Simulation summary

With SCAN, we obtain for NbRh (No. 123) a density of states N(E) averaged over approximately EF ± 0.2 eV of 0.765 states/eV per atom and a mean carrier speed at the Fermi energy of 6.412 10⁵ m/s.

Calculations on Ca₂N₂F (No. 15) (lattice fixed to that of Ba₂N₂F) with DFT (PBEsol) yield a density of states N(E) averaged over approximately EF ± 0.2 eV of 0.462 states/eV per atom.

With WC, we obtain for Pb₂NbO₄ (No. 139) (lattice fixed to that of Ba₂NbO₄) a density of states N(E) averaged over approximately EF ± 0.2 eV of 0.422 states/eV per atom.

With vdW-DF2, we obtain for IrGe (No. 62) (applied [100]–[001] shear of +3.6%) a density of states N(E) averaged over approximately EF ± 0.2 eV of 0.493 states/eV per atom, a strain energy of 3.855 meV per atom and a shearing stress (τ) of 1.958 GPa.

Calculations on Mo₄N₃ (No. 139) with DFT (PBEsol) yield a density of states N(E) averaged over approximately EF ± 0.2 eV of 0.887 states/eV per atom.

With hybrid DFT (HSE06), we obtain for PtNi3Cu3Al (R3m) a density of states N(E) averaged over approximately EF ± 0.2 eV of 0.344 states/eV per atom.

Calculations on the (100) Pd₅In₂Ge surface (No. 55) (11.2 Å thick film) with rev-vdW-DF2 yield a density of states N(E) averaged over approximately EF ± 0.2 eV of 0.376 states/eV per atom.

With hybrid DFT (HSE06), we obtain for CePt4In (F-43m) a density of states N(E) averaged over approximately EF ± 0.2 eV of 0.543 states/eV per atom.

With hybrid DFT (HSE06), we obtain for the (100) Y₅NiSe₄ surface (No. 87) (8.9 Å thick film) (remark: doubtful: the average over energy may be far from the value at the Fermi level itself, and can even change the other way) a density of states N(E) averaged over approximately EF ± 0.2 eV of 0.565 states/eV per atom.

With TM, we obtain for Ti₅Ru₃ (No. 123) (under biaxial strain of +2.4% in the (100) plane) a density of states N(E) averaged over approximately EF ± 0.2 eV of 0.782 states/eV per atom.

Calculations on Ca2PtAu (P21/m) with DFT (r2SCAN) yield a density of states N(E) averaged over approximately EF ± 0.2 eV of 0.324 states/eV per atom.

With rVV10, we obtain for an atomically thin sheet of Hf₂ZrNbS₈ (No. 6) (layer number N = 1) a density of states N(E) averaged over approximately EF ± 0.2 eV of 0.373 states/eV per atom.